Calculated properties

| compound | space group | method | result |
|---|---|---|---|
| Mg2Ag5Al5 | Pmmm | DFT (r2SCAN) | E$_{hull}$ 103 meV/atom; atomization energy per atom 2.99 eV per atom; N(E$_{F}$) 0.29 per eV per atom; unenhanced Sommerfeld coefficient γ 8.2 mJ/(mol K²); ρ 5.47 g cm⁻³ |
| LiSr$_{2}$RhO$_{6}$ | Fm$\bar{3}$m, #225 | DFT (r2SCAN) | E$_{hull}$ 53 meV/atom; atomization energy per atom 4.62 eV per atom; N(E$_{F}$) 0.29 per eV per atom; unenhanced Sommerfeld coefficient γ 6.8 mJ/(mol K²); ρ 5.26 g cm⁻³ |
| Sr$_{2}$CaTaO$_{6}$ | P2$_{1}$/c, #14 | DFT (r2SCAN) | E$_{hull}$ 89 meV/atom; atomization energy per atom 6.12 eV per atom; N(E$_{F}$) 0.42 per eV per atom; unenhanced Sommerfeld coefficient γ 9.9 mJ/(mol K²); ρ 5.70 g cm⁻³; E$_{form}$ (SOC) -3.050 eV per atom |
| La$_{2}$Co$_{3}$Ni | R$\bar{3}$m, #166 | DFT (r2SCAN) | E$_{hull}$ 63 meV/atom; atomization energy per atom 4.50 eV per atom; N(E$_{F}$) 0.57 per eV per atom; unenhanced Sommerfeld coefficient γ 8.10 mJ/(mol K²); ρ 8.45 g cm⁻³ |
| BaLa$_{4}$Ag$_{5}$ | P4/mmm, #123 | DFT (r2SCAN) | E$_{hull}$ 20 meV/atom; atomization energy per atom 3.46 eV per atom; N(E$_{F}$) 0.80 per eV per atom; unenhanced Sommerfeld coefficient γ 18.8 mJ/(mol K²); ρ 7.09 g cm⁻³ |
| Sc$_{2}$Pd$_{8}$As | P4/mmm, #123 | DFT (r2SCAN) | E$_{hull}$ 0.0 meV/atom; atomization energy per atom 4.77 eV per atom; N(E$_{F}$) 0.21 per eV per atom; unenhanced Sommerfeld coefficient γ 5.5 mJ/(mol K²); ρ 9.67 g cm⁻³ |
| Sr4MnP4 | P42/nmc | r2SCAN+rVV10 | E$_{hull}$ 90 meV/atom; atomization energy per atom 3.95 eV per atom; N(E$_{F}$) 0.27 per eV per atom; unenhanced Sommerfeld coefficient γ 5.67 mJ/(mol K²); ρ 3.64 g cm⁻³ |
| CrMn$_{2}$Co | P4/mmm, #123 | DFT (r2SCAN) | E$_{hull}$ 12 meV/atom; atomization energy per atom 3.83 eV per atom; N(E$_{F}$) 0.23 per eV per atom; unenhanced Sommerfeld coefficient γ 2.20 mJ/(mol K²); ρ 7.28 g cm⁻³ |
| BaAg3In3 | Pmmn | DFT (r2SCAN) | E$_{hull}$ 26 meV/atom; atomization energy per atom 2.86 eV per atom; N(E$_{F}$) 0.36 per eV per atom; unenhanced Sommerfeld coefficient γ 5.88 mJ/(mol K²); ρ 7.75 g cm⁻³ |
| La$_{2}$ZnSi$_{2}$ | C2/m, #12 | DFT (r2SCAN) | E$_{hull}$ 41 meV/atom; atomization energy per atom 4.45 eV per atom; N(E$_{F}$) 0.39 per eV per atom; unenhanced Sommerfeld coefficient γ 4.55 mJ/(mol K²); ρ 5.66 g cm⁻³ |
| Am$_{3}$O$_{3}$S | R$\bar{3}$, #148 | DFT (r2SCAN) | E$_{hull}$ 39 meV/atom; atomization energy per atom 5.52 eV per atom; N(E$_{F}$) 0.85 per eV per atom; unenhanced Sommerfeld coefficient γ 14.00 mJ/(mol K²); ρ 9.86 g cm⁻³; E$_{form}$ (SOC) -2.955 eV per atom |
| Ba$_{4}$Rh$_{2}$In$_{3}$ | C2/m, #12 | DFT (r2SCAN) | E$_{hull}$ 23 meV/atom; atomization energy per atom 3.38 eV per atom; N(E$_{F}$) 0.58 per eV per atom; unenhanced Sommerfeld coefficient γ 12.42 mJ/(mol K²); ρ 6.08 g cm⁻³ |
| Ba3Sr2Ca3 | Pmmn | DFT (r2SCAN) | E$_{hull}$ 0.0 meV/atom; atomization energy per atom 2.02 eV per atom; N(E$_{F}$) 0.37 per eV per atom; unenhanced Sommerfeld coefficient γ 6.96 mJ/(mol K²); ρ 2.70 g cm⁻³ |
| HfFePd$_{6}$ | P4/mmm, #123 | DFT (r2SCAN) | E$_{hull}$ 5 meV/atom; atomization energy per atom 4.97 eV per atom; N(E$_{F}$) 0.32 per eV per atom; unenhanced Sommerfeld coefficient γ 6.00 mJ/(mol K²); ρ 11.98 g cm⁻³; E$_{form}$ (SOC) -0.520 eV per atom |
| Sr$_{2}$Cu$_{3}$ZnGe$_{4}$ | P$\bar{4}$m2, #115 | DFT (r2SCAN) | E$_{hull}$ 30 meV/atom; atomization energy per atom 3.61 eV per atom; N(E$_{F}$) 0.34 per eV per atom; unenhanced Sommerfeld coefficient γ 8.1 mJ/(mol K²); ρ 6.40 g cm⁻³ |
| La3Pt2P4 | C2/m | DFT (r2SCAN) | E$_{hull}$ 127 meV/atom; atomization energy per atom 5.47 eV per atom; N(E$_{F}$) 0.41 per eV per atom; unenhanced Sommerfeld coefficient γ 8.82 mJ/(mol K²); ρ 8.20 g cm⁻³; E$_{form}$ (SOC) -1.380 eV per atom |
| TiVMnN | I4mm | DFT (r2SCAN) | E$_{hull}$ 97 meV/atom; atomization energy per atom 5.33 eV per atom; N(E$_{F}$) 0.45 per eV per atom; unenhanced Sommerfeld coefficient γ 4.24 mJ/(mol K²); ρ 5.99 g cm⁻³ |
| La$_{8}$GeAs$_{5}$ | I$\bar{4}$, #82 | r2SCAN+rVV10 | E$_{hull}$ 18 meV/atom; atomization energy per atom 5.26 eV per atom; N(E$_{F}$) 1.04 per eV per atom; unenhanced Sommerfeld coefficient γ 34.3 mJ/(mol K²); ρ 6.63 g cm⁻³ |
| Ni$_{9}$AlGe$_{2}$ | P4/mmm, #123 | DFT (r2SCAN) | E$_{hull}$ 0.0 meV/atom; atomization energy per atom 4.74 eV per atom; N(E$_{F}$) 0.58 per eV per atom; unenhanced Sommerfeld coefficient γ 16.6 mJ/(mol K²); ρ 8.81 g cm⁻³ |
| Ca$_{6}$Ir$_{2}$Ag | Immm, #71 | DFT (r2SCAN) | E$_{hull}$ 24 meV/atom; atomization energy per atom 3.60 eV per atom; N(E$_{F}$) 0.52 per eV per atom; unenhanced Sommerfeld coefficient γ 11.07 mJ/(mol K²); ρ 4.88 g cm⁻³; E$_{form}$ (SOC) -0.297 eV per atom |
| Y$_{6}$SbS$_{4}$ | Cmcm, #63 | DFT (r2SCAN) | E$_{hull}$ 8 meV/atom; atomization energy per atom 5.46 eV per atom; N(E$_{F}$) 0.56 per eV per atom; unenhanced Sommerfeld coefficient γ 14.6 mJ/(mol K²); ρ 5.07 g cm⁻³; E$_{form}$ (SOC) -1.910 eV per atom |
| Tl$_{4}$As | P4/nbm, #125 | r2SCAN+rVV10 | E$_{hull}$ 27 meV/atom; atomization energy per atom 2.49 eV per atom; N(E$_{F}$) 0.35 per eV per atom; unenhanced Sommerfeld coefficient γ 4.20 mJ/(mol K²); ρ 10.01 g cm⁻³; E$_{form}$ (SOC) 0.039 eV per atom |
| Y4Co2Pd | Cm | DFT (r2SCAN) | E$_{hull}$ 102 meV/atom; atomization energy per atom 4.52 eV per atom; N(E$_{F}$) 0.69 per eV per atom; unenhanced Sommerfeld coefficient γ 11.34 mJ/(mol K²); ρ 5.83 g cm⁻³ |
| α-TiPt | - | DFT (r2SCAN) | E$_{hull}$ 7 meV/atom; N(E$_{F}$) 0.75 per eV per atom; unenhanced Sommerfeld coefficient γ 3.56 mJ/(mol K²); ρ 13.04 g cm⁻³; E$_{form}$ (SOC) -0.994 eV per atom |